First-principles data

r2SCAN run on KYB12 (Fm-3m) finished: E above hull = 0.0 meV per atom, cohesion energy = 6.02 eV/atom, N(EF) = 0.05 per eV per atom, bare Sommerfeld coefficient = 1.5 mJ/(mol K²), mass density = 3.00 g cm⁻³
PBEsol+DMFT run on CoRu2Cu (P4/mmm) finished: electronic specific heat coefficient = 25.464 mJ/(mol K²)
r2SCAN+rVV10 run on Bi2Sb2Te3 (No. 166) finished: E above hull = 95 meV per atom, cohesion energy = 2.70 eV/atom, N(EF) = 0.04 per eV per atom, bare Sommerfeld coefficient = 0.56 mJ/(mol K²), mass density = 7.42 g cm⁻³, SOC-corrected formation energy = -0.085 eV/atom
r2SCAN run on Sr2MgIr3Ga4 (P-4m2) finished: E above hull = 82 meV per atom, cohesion energy = 4.34 eV/atom, N(EF) = 0.52 per eV per atom, bare Sommerfeld coefficient = 12.2 mJ/(mol K²), mass density = 8.86 g cm⁻³, SOC-corrected formation energy = -0.525 eV/atom
r2SCAN+rVV10 run on amorphous InSnAlOx (In:Sn:Al = 85:8:7) (remark: a learned potential made the glass) finished: phonon entropy Sph (T = 300 K) = 2.60 k_B per atom, energy of zero-point motion = 62.5 meV per atom
PBEsol+DMFT run on W2VC3 (No. 8) finished: electronic specific heat coefficient = 9.552 mJ/(mol K²)
r2SCAN+U run on CuNi2IrO6 (No. 146) finished: E above hull = 64 meV per atom, N(EF) = 0.17 per eV per atom, bare Sommerfeld coefficient = 4.1 mJ/(mol K²), mass density = 7.78 g cm⁻³, SOC-corrected formation energy = -0.969 eV/atom
r2SCAN run on CuNi2Se4 (No. 65) finished: E above hull = 16 meV per atom, cohesion energy = 3.65 eV/atom, N(EF) = 0.37 per eV per atom, bare Sommerfeld coefficient = 6.16 mJ/(mol K²), mass density = 6.48 g cm⁻³
r2SCAN+rVV10 run on Ra3MnN3 (No. 176) finished: cohesion energy = 4.00 eV/atom, N(EF) = 0.27 per eV per atom, bare Sommerfeld coefficient = 4.48 mJ/(mol K²), mass density = 7.57 g cm⁻³, SOC-corrected formation energy = -0.734 eV/atom
PBEsol+DMFT run on HfTiVN3 (P3m1) finished: electronic specific heat coefficient = 24.708 mJ/(mol K²)
PBEsol+DMFT run on Ni6Ga2Al (No. 12) finished: electronic specific heat coefficient = 19.035 mJ/(mol K²)
r2SCAN+U run on CuNiGaF6 (P-31c) finished: 50 K vibrational entropy = 21.6 J/(mol K), 100 K vibrational entropy = 66.6 J/(mol K), 200 K vibrational entropy = 154.8 J/(mol K), 298 K vibrational entropy = 225.9 J/(mol K), 600 K vibrational entropy = 369.9 J/(mol K), 1000 K vibrational entropy = 481.5 J/(mol K)
r2SCAN+U run on Ca2CoSbO6 (P21/c) finished: 50 K vibrational entropy = 7 J/(mol K), 100 K vibrational entropy = 39 J/(mol K), 200 K vibrational entropy = 120 J/(mol K), 298 K vibrational entropy = 190 J/(mol K), 600 K vibrational entropy = 342 J/(mol K), 1000 K vibrational entropy = 465 J/(mol K)
PBEsol+DMFT run on MgNbPt2 (No. 123) finished: electronic specific heat coefficient = 3.484 mJ/(mol K²)
r2SCAN run on gadolinium disulfide (GdS2) (No. 14) finished: isochoric molar heat capacity at 50 K = 18.6 J/(mol K), isochoric molar heat capacity at 100 K = 42.3 J/(mol K), isochoric molar heat capacity at 200 K = 62.7 J/(mol K), isochoric molar heat capacity at 298 K = 68.7 J/(mol K), isochoric molar heat capacity at 600 K = 73.2 J/(mol K), isochoric molar heat capacity at 1000 K = 74.1 J/(mol K)
r2SCAN run on Co2Rh3Pt4 (No. 12) finished: E above hull = 35 meV per atom, cohesion energy = 5.45 eV/atom, N(EF) = 0.89 per eV per atom, bare Sommerfeld coefficient = 18.90 mJ/(mol K²), mass density = 15.79 g cm⁻³, SOC-corrected formation energy = -0.062 eV/atom